First-principles data

ZrNbSi (P4/nmm)
functional: r2SCAN
average Bader volume of Zr: 15.9 Å^3
average Bader volume of Nb: 16.1 Å^3
average Bader volume of Si: 22.5 Å^3

K3P7 (P41)
functional: r2SCAN+rVV10
average Bader volume of K: 22.9 Å^3
average Bader volume of P: 29.3 Å^3

TiFe4Au (F-43m)
functional: r2SCAN
average Bader volume of Ti: 10.4 Å^3
average Bader volume of Fe: 12.4 Å^3
average Bader volume of Au: 20.6 Å^3

Lu6Mn23 (Fm-3m)
functional: r2SCAN
average Bader volume of Lu: 18.3 Å^3
average Bader volume of Mn: 16.7 Å^3

YSc2Ag2 (P4/mbm)
functional: r2SCAN
average Bader volume of Y: 22.6 Å^3
average Bader volume of Sc: 14.1 Å^3
average Bader volume of Ag: 31.9 Å^3

CuAuSe4 (P21/m)
functional: r2SCAN
average Bader volume of Cu: 14.6 Å^3
average Bader volume of Au: 22.4 Å^3
average Bader volume of Se: 24.7 Å^3

ZnTaO3F (P-1)
functional: r2SCAN
average Bader volume of Zn: 10.3 Å^3
average Bader volume of Ta: 9.5 Å^3
average Bader volume of O: 14.4 Å^3
average Bader volume of F: 13.4 Å^3

Sc5Pt9Si7 (P-6)
functional: r2SCAN
average Bader volume of Sc: 10.6 Å^3
average Bader volume of Pt: 22.1 Å^3
average Bader volume of Si: 11.9 Å^3

BaPdAuIn (R3m)
functional: r2SCAN
average Bader volume of Ba: 28.9 Å^3
average Bader volume of Pd: 25.5 Å^3
average Bader volume of Au: 29.3 Å^3
average Bader volume of In: 23.9 Å^3

Ni2CoV3(PO4)6 (P1)
functional: r2SCAN+U
average Bader volume of Ni: 10.2 Å^3
average Bader volume of Co: 8.6 Å^3
average Bader volume of V: 6.8 Å^3
average Bader volume of P: 2.8 Å^3
average Bader volume of O: 14.7 Å^3

Sc3Ru (Immm)
functional: r2SCAN
average Bader volume of Sc: 15.6 Å^3
average Bader volume of Ru: 34.7 Å^3

CrFe3 (Fm-3m)
functional: r2SCAN
average Bader volume of Cr: 11.1 Å^3
average Bader volume of Fe: 12.2 Å^3

MnCoSn4 (I4/m)
functional: r2SCAN
average Bader volume of Mn: 14.1 Å^3
average Bader volume of Co: 14.5 Å^3
average Bader volume of Sn: 23.2 Å^3

RbNaPtP2 (Cmcm)
functional: r2SCAN
average Bader volume of Rb: 27.1 Å^3
average Bader volume of Na: 10.2 Å^3
average Bader volume of Pt: 24.6 Å^3
average Bader volume of P: 29.2 Å^3

Sc2RuRh (Fm-3m)
functional: r2SCAN
average Bader volume of Sc: 10.0 Å^3
average Bader volume of Ru: 22.8 Å^3
average Bader volume of Rh: 22.6 Å^3

AgAu2Zn4 (P21/m)
functional: r2SCAN
average Bader volume of Ag: 16.9 Å^3
average Bader volume of Au: 20.6 Å^3
average Bader volume of Zn: 13.3 Å^3